Calculated properties

compound	symmetry	case	method	result
(10$\bar{1}$0)-oriented Bi$_{2}$SbTe surface	R$\bar{3}$m, no. 166	4.0 Å slab	GGA-PBEsol	average distance from each atom to its closest neighbor 2.889 angstrom; film thickness t from the outermost nuclear positions 3.137 angstrom; separation of the closest pair of atoms 2.770 angstrom
(001)-oriented Ru$_{2}$W surface	I4$_{1}$/amd, no. 141	17.6 Å slab	r2SCAN meta-GGA	average distance from each atom to its closest neighbor 2.652 angstrom; film thickness t from the outermost nuclear positions 15.67 angstrom; separation of the closest pair of atoms 2.583 angstrom
HfPt$_{2}$Se$_{5}$Te	P3m1, no. 156	at the lattice parameters of VPt$_{2}$Se$_{5}$Te	rVV10	average distance from each atom to its closest neighbor 2.618 angstrom; mean bond length between the Hf site and its 6 nearest neighbours 2.784 angstrom
Bi2O2Se	I4/mmm	+1.2% shear strain between [100] and [001]	r2SCAN meta-GGA	average distance from each atom to its closest neighbor 2.502 angstrom; distance from oxygen to the closest atom in its first coordination shell 2.311 angstrom; longest center-to-vertex distance in the O coordination polyhedron 2.332 angstrom
AlCu$_{2}$Y	Fm$\bar{3}$m, no. 225	at the lattice parameters of AlYAg$_{2}$	GGA-PBEsol	average distance from each atom to its closest neighbor 2.917 angstrom; mean bond length between the Cu site and its 8 nearest neighbours 2.917 angstrom
antiperovskite Ca$_{3}$OSn	Pm$\bar{3}$m, no. 221	under uniaxial strain of -4.5% in the [111] direction, other dimensions fixed	r2SCAN meta-GGA	average distance from each atom to its closest neighbor 2.560 angstrom; distance from tin to the closest atom in its first coordination shell 3.305 angstrom; longest center-to-vertex distance in the Sn coordination polyhedron 3.407 angstrom
Sr2PdAuN	P4/mmm	on the lattice of Sr2PdCuN	GGA-PBEsol	average distance from each atom to its closest neighbor 2.419 angstrom; mean bond length between the Au site and its 2 nearest neighbours 1.829 angstrom
La5NS4	R-3m	(11-20) surface, 6.0 Å film	r2SCAN meta-GGA	average distance from each atom to its closest neighbor 2.749 angstrom; film thickness t from the outermost nuclear positions 4.259 angstrom; separation of the closest pair of atoms 2.398 angstrom
(001)-oriented Al$_{2}$O$_{6}$SrTi surface	C2/c, no. 15	8.3 Å slab	GGA-PBEsol	average distance from each atom to its closest neighbor 1.861 angstrom; film thickness t from the outermost nuclear positions 7.093 angstrom; separation of the closest pair of atoms 1.741 angstrom
W$_{2}$Zr$_{3}$	I4/mmm, no. 139	at the lattice parameters of Ta$_{3}$W$_{2}$	r2SCAN meta-GGA	average distance from each atom to its closest neighbor 2.756 angstrom; average first-shell bond length around the Zr site 2.966 angstrom
GeSc2Te4	I-4m2	(100) surface, 8.8 Å film	r2SCAN meta-GGA	average distance from each atom to its closest neighbor 2.800 angstrom; film thickness t from the outermost nuclear positions 6.939 angstrom; separation of the closest pair of atoms 2.668 angstrom
SnZrHfS6	R-3, no. 148	in the unit cell of HfTiSnS6	r²SCAN+rVV10	average distance from each atom to its closest neighbor 2.543 angstrom; mean bond length between the Zr site and its 6 nearest neighbours 2.552 angstrom